ZrNbF8 in Cmmm by DFT-r2SCAN -> net moment 0.00 μB/formula unit
Y2PtAg in Fm-3m by DFT-r2SCAN -> net moment 0.00 μB/formula unit